Simulation summary

Nb<sub>3</sub>Cr<sub>3</sub>Ga<sub>2</sub> [R32, rhombohedral] was studied in PBEsol, where its conventional cell volume (hexagonal axes) equals 342.4 Å³ and its number of atoms in the cell equals 24.
half-Heusler ZrIrAs [F-43m] was studied in r2SCAN+rVV10, where its conventional cell volume (12 atoms) equals 227.6 Å³.
Within MACE-MPA-0 (machine-learned potential), orthorhombic perovskite BaTiO<sub>3</sub> is found to have a unit-cell volume of 134.9 Å³ and a number of atoms in the cell of 10.
Within r2SCAN+rVV10, LiW<sub>2</sub>O<sub>4</sub>IBr<sub>4</sub> [P-1, triclinic] is found to have a unit-cell volume (Z = 4) of 1094 Å³.
Within r²SCAN, orthorhombic LaTaO<sub>4</sub> is found to have a unit cell volume (24 atoms) of 328.6 Å³ and a volume per atom of 13.69 Å³.
Within optB88-vdW, KNCO [R3m] is found to have a unit cell volume (hexagonal axes) of 234.5 Å³ and a number of atoms in the cell of 12.
Within EAM (force field), Ni<sub>2</sub>Cu<sub>3</sub>Pt<sub>3</sub>Al<sub>2</sub> [Pm, monoclinic] (remark: doubtful: it relaxed to a cell whose proportions differ from the given one's by over 8%) is found to have a cell volume (Z = 1) of 129.3 Å³.
Within PBEsol, Mg<sub>2</sub>CdZnTe<sub>4</sub> [Cm, monoclinic] is found to have a unit cell volume of 514.5 Å³ and a number of formula units Z of 2.
Within r²SCAN, CdPtPd<sub>2</sub> [P4/mmm, tetragonal] is found to have a volume of the unit cell of 63.67 Å³, a number of formula units Z of 1 and a volume per atom of 15.92 Å³.
Within r²SCAN, Ca<sub>3</sub>GaN<sub>3</sub> [P2<sub>1</sub>/c, monoclinic] is found to have a cell volume V of 408.0 Å³ and a number of formula units Z of 4.
Al<sub>2</sub>PN [P4/mmm, tetragonal] was studied in r²SCAN, where its unit cell volume equals 49.48 Å³ and its number of atoms in the cell equals 4.
Within r2SCAN+rVV10, K<sub>3</sub>MnCl<sub>5</sub> [P6<sub>3</sub>/mcm, hexagonal] is found to have a unit-cell volume (Z = 2) of 457.7 Å³ and a volume per atom of 25.43 Å³.
Within r²SCAN, Sc<sub>3</sub>GeO [Pm-3m, cubic] is found to have a unit cell volume (Z = 1) of 80.70 Å³.
Within r²SCAN, ordered BaZr<sub>0.5</sub>Ti<sub>0.5</sub>O<sub>3</sub> [Fm-3m, cubic] is found to have a cell volume of 549.4 Å³, a number of atoms in the cell of 40 and a volume per atom of 13.73 Å³.
Within LDA, Mo<sub>3</sub>ZrS<sub>8</sub> [P-6m2, hexagonal] is found to have a unit-cell volume of 213.1 Å³ and a number of formula units Z of 1.
CdZnSn2O6 [R3] was studied in BEEF-vdW, where its conventional cell volume (hexagonal axes, 30 atoms) equals 387.1 Å³.
ReMoS4 [P-6m2] was studied in PBE+D3(BJ), where its unit cell volume (6 atoms) equals 102.0 Å³.
Within MACE-MPA-0 (machine-learned potential), ZrCrNb<sub>2</sub>C<sub>4</sub> [C2/m, monoclinic] is found to have a volume of the conventional unit cell (16 atoms) of 178.8 Å³ and a volume per atom of 11.17 Å³.
Mn<sub>3</sub>NbFe<sub>2</sub> [P4/mmm, tetragonal] was studied in r2SCAN+rVV10, where its cell volume equals 82.12 Å³ and its number of formula units Z equals 1.
ordered W<sub>0.25</sub>Mo<sub>0.75</sub>S<sub>1.25</sub>Se<sub>0.75</sub> [Cm, monoclinic] was studied in GFN1-xTB (tight binding) (remark: doubtful: it relaxed to a cell whose proportions differ from the given one's by over 8%), where its volume of the conventional unit cell equals 437.3 Å³ and its number of atoms in the cell equals 24.
Within PET-OMAD-S (machine-learned potential), CaMg<sub>2</sub>Bi<sub>2</sub> [P-3m1, trigonal] is found to have a volume of the unit cell of 147.2 Å³ and a number of formula units Z of 1.
Within r2SCAN+rVV10, CsLuCdTe<sub>3</sub> [Cmcm, orthorhombic] is found to have a unit cell volume of 870.7 Å³ and a number of formula units Z of 4.
Within r²SCAN, Co3GaC [Pm-3m] is found to have a volume of the conventional unit cell (5 atoms) of 51.80 Å³.
Ba<sub>4</sub>SrH<sub>4</sub>(CN<sub>2</sub>)<sub>3</sub> [Pba2, orthorhombic] was studied in r²SCAN, where its conventional cell volume equals 616.0 Å³, its number of formula units Z equals 2 and its volume per atom equals 17.11 Å³.